First-principles data

| Crystal | Space group | System | Method | Remark | Result | expt. |
|---|---|---|---|---|---|---|
| alpha-cristobalite silicon dioxide | - | under 1.5 GPa | HSE06@PBE | - | theoretical VBM–CBM gap 7.59 eV | SiO2 (phase not stated) at ambient pressure: band gap 9.0 eV (300 K) |
| V2HfTa2C5 | Imm2 | (010)-oriented surface, d_slab = 8.8 Å | DFT (PBEsol) | - | electronic density of states near the Fermi level (within about 0.2 eV) 0.434 states/eV per atom | - |
| Ba2GeTe2Se2 | P21/m | - | r2SCAN+rVV10 | - | mass density 5.34 g cm⁻³; formation energy ΔEcp relative to the most competing phases -10 meV/atom; cohesive energy 4.16 eV atom⁻¹ | - |
| MgAgP | F-43m | - | DFT (PBEsol) | - | mass density 4.917 g cm⁻³; mean nearest-neighbour (NN) spacing 2.615 Å; a-axis length 6.040 Å; mean distance between the phosphorus site and the 4 closest atoms 2.615 Å | - |
| Na2LiFeF6 | P21/c | - | r2SCAN+U | - | mass density 3.33 g cm⁻³ | - |
| CdI2-type palladium ditelluride | - | ε_biax = -0.8% in the (0001) plane | SevenNet-0 (machine-learned potential) | - | lowest ω_opt(Γ) (< 0 if imaginary) 59.94 1/cm | - |
| RuIr | P-6m2 | - | DFT-LDA | - | electronic density of states near the Fermi level (within about 0.2 eV) 0.882 states/eV per atom; Fermi velocity averaged over the Fermi surface 5.448 10⁵ m/s | - |
| PbCdSe2 | R-3m | - | DFT-LDA | - | lowest ω_opt(Γ) (< 0 if imaginary) 64.88 1/cm | - |
| diniobium nitride | Pnnm | - | phonons alone in r2SCAN, at 300 K | - | electron mean free path λ (300 K) 5.1 nm | - |
| K2CoI4 | P21/m | - | r2SCAN+rVV10 | - | mass density 3.88 g cm⁻³; formation energy ΔEcp relative to the most competing phases -11 meV/atom; cohesive energy 2.89 eV atom⁻¹ | - |
| hafnium orthosilicate | Cmmm | - | DFT (PBE) | - | ⟨ε∞⟩ 4.198 | HfSiO4 (phase not stated): electronic permittivity 3.8 |
| LaB2N3 | Cmc21 | - | r2SCAN meta-GGA | - | cell volume per atom 12.4 Å3/atom | - |
| Sr4Cu3In2P5 | P-6m2 | - | HSE06 hybrid DFT | - | formation energy from the elements -0.86 eV atom⁻¹ | - |
| GeSi2 | P3m1 | - | DFT (PBEsol) | - | theoretical largest Eg near the Fermi energy 0.415 eV; theoretical energy of the lowest unoccupied state relative to the highest occupied state 0.415 eV | - |
| TiNbGe | P3m1 | - | DFT (PBEsol) | without LO-TO splitting | highest phonon wavenumber at q = 0 (without LO–TO splitting) 273 1/cm | - |
| 2H-WS2 | P63/mmc | - | r2SCAN meta-GGA | - | bulk modulus B0 44 GPa | bulk modulus 61 GPa |